{"formula": "CuO8P2Te", "sg": "P21/m, no. 11", "xc": "r2SCAN shifted to the HSE06 gap", "photon energy at which the direct absorption coefficient reaches 1 μm⁻¹ [eV]": 4.20, "calculated onset–gap separation (E_onset − E_gap) [eV]": 0.12, "photon energy at which the direct absorption coefficient reaches 10 μm⁻¹ [eV]": 4.26, "direct absorption coefficient at 589 nm [per μm]": 0.00, "theoretical maximum power conversion efficiency of a 0.5 μm thick solar cell from direct absorption [%]": 0.0}
{"formula": "C10H17N3O5S", "sg": "P21, no. 4", "xc": "r2SCAN+rVV10 shifted to the HSE06 gap", "photon energy at which the direct absorption coefficient reaches 1 μm⁻¹ [eV]": 3.35, "calculated onset–gap separation (E_onset − E_gap) [eV]": 0.00, "photon energy at which the direct absorption coefficient reaches 10 μm⁻¹ [eV]": 3.36, "direct absorption coefficient at 589 nm [per μm]": 0.00, "theoretical maximum power conversion efficiency of a 0.5 μm thick solar cell from direct absorption [%]": 2.0}
{"formula": "Lu2ZnO4", "sg": "C2/m", "xc": "r2SCAN shifted to the HSE06 gap", "photon energy at which the direct absorption coefficient reaches 1 μm⁻¹ [eV]": 4.55, "calculated onset–gap separation (E_onset − E_gap) [eV]": 0.15, "photon energy at which the direct absorption coefficient reaches 10 μm⁻¹ [eV]": 6.12, "direct absorption coefficient at 589 nm [per μm]": 0.00, "theoretical maximum power conversion efficiency of a 0.5 μm thick solar cell from direct absorption [%]": 0.0}
{"formula": "barium carbodiimide (BaCN2)", "sg": "R-3m, no. 166", "xc": "r2SCAN shifted to the HSE06 gap", "photon energy at which the direct absorption coefficient reaches 1 μm⁻¹ [eV]": 5.17, "calculated onset–gap separation (E_onset − E_gap) [eV]": 1.16, "photon energy at which the direct absorption coefficient reaches 10 μm⁻¹ [eV]": 5.35, "direct absorption coefficient at 589 nm [per μm]": 0.00, "theoretical maximum power conversion efficiency of a 0.5 μm thick solar cell from direct absorption [%]": 0.0}
{"formula": "C4H14F2N2O10P2U2", "sg": "P-1, no. 2", "xc": "r2SCAN+rVV10 shifted to the HSE06 gap", "photon energy at which the direct absorption coefficient reaches 1 μm⁻¹ [eV]": 4.59, "calculated onset–gap separation (E_onset − E_gap) [eV]": 0.11, "photon energy at which the direct absorption coefficient reaches 10 μm⁻¹ [eV]": 4.72, "direct absorption coefficient at 589 nm [per μm]": 0.00, "theoretical maximum power conversion efficiency of a 0.5 μm thick solar cell from direct absorption [%]": 0.0}
{"formula": "Li4NiO6Ti", "sg": "C2, no. 5", "xc": "r2SCAN+U shifted to the HSE06 gap", "photon energy at which the direct absorption coefficient reaches 1 μm⁻¹ [eV]": 3.42, "calculated onset–gap separation (E_onset − E_gap) [eV]": 0.31, "photon energy at which the direct absorption coefficient reaches 10 μm⁻¹ [eV]": 3.49, "direct absorption coefficient at 589 nm [per μm]": 0.00, "theoretical maximum power conversion efficiency of a 0.5 μm thick solar cell from direct absorption [%]": 1.4}
{"formula": "C14H12CdO8S", "sg": "P2/c", "xc": "r2SCAN+rVV10 shifted to the HSE06 gap", "photon energy at which the direct absorption coefficient reaches 1 μm⁻¹ [eV]": 4.40, "calculated onset–gap separation (E_onset − E_gap) [eV]": 0.00, "photon energy at which the direct absorption coefficient reaches 10 μm⁻¹ [eV]": 4.43, "direct absorption coefficient at 589 nm [per μm]": 0.00, "theoretical maximum power conversion efficiency of a 0.5 μm thick solar cell from direct absorption [%]": 0.0}
{"formula": "B2BaFe2O7", "sg": "R32, no. 155", "xc": "r2SCAN+U shifted to the HSE06 gap", "photon energy at which the direct absorption coefficient reaches 1 μm⁻¹ [eV]": 4.63, "calculated onset–gap separation (E_onset − E_gap) [eV]": 0.03, "photon energy at which the direct absorption coefficient reaches 10 μm⁻¹ [eV]": 4.70, "direct absorption coefficient at 589 nm [per μm]": 0.00, "theoretical maximum power conversion efficiency of a 0.5 μm thick solar cell from direct absorption [%]": 0.0}
{"formula": "B2FrO6Pa", "sg": "Pmn21, no. 31", "xc": "r2SCAN shifted to the HSE06 gap", "photon energy at which the direct absorption coefficient reaches 1 μm⁻¹ [eV]": 5.73, "calculated onset–gap separation (E_onset − E_gap) [eV]": 0.52, "photon energy at which the direct absorption coefficient reaches 10 μm⁻¹ [eV]": 5.88, "direct absorption coefficient at 589 nm [per μm]": 0.00, "theoretical maximum power conversion efficiency of a 0.5 μm thick solar cell from direct absorption [%]": 0.0}
{"formula": "C4H6O6Zn", "sg": "P21/c", "xc": "r2SCAN+rVV10 shifted to the HSE06 gap", "photon energy at which the direct absorption coefficient reaches 1 μm⁻¹ [eV]": 4.13, "calculated onset–gap separation (E_onset − E_gap) [eV]": 0.00, "photon energy at which the direct absorption coefficient reaches 10 μm⁻¹ [eV]": 4.13, "direct absorption coefficient at 589 nm [per μm]": 0.00, "theoretical maximum power conversion efficiency of a 0.5 μm thick solar cell from direct absorption [%]": 0.0}
{"formula": "F10K4Mn3", "sg": "I4/mmm, no. 139", "xc": "r2SCAN+U shifted to the HSE06 gap", "photon energy at which the direct absorption coefficient reaches 1 μm⁻¹ [eV]": 6.47, "calculated onset–gap separation (E_onset − E_gap) [eV]": 1.49, "photon energy at which the direct absorption coefficient reaches 10 μm⁻¹ [eV]": 7.73, "direct absorption coefficient at 589 nm [per μm]": 0.00, "theoretical maximum power conversion efficiency of a 0.5 μm thick solar cell from direct absorption [%]": 0.0}
{"formula": "BiNa4Se8Sm3", "sg": "R-3m, no. 166", "xc": "r2SCAN+rVV10 shifted to the HSE06 gap", "remark": "4f levels left out", "photon energy at which the direct absorption coefficient reaches 1 μm⁻¹ [eV]": 2.97, "calculated onset–gap separation (E_onset − E_gap) [eV]": 0.21, "photon energy at which the direct absorption coefficient reaches 10 μm⁻¹ [eV]": 3.40, "direct absorption coefficient at 589 nm [per μm]": 0.00, "theoretical maximum power conversion efficiency of a 0.5 μm thick solar cell from direct absorption [%]": 4.5}